{"formula": "lithium oxide LiO₂", "sg": "P4₂/mnm", "xc": "DFT (LDA)", "unit cell volume (Z = 2) [Å³]": 52.62}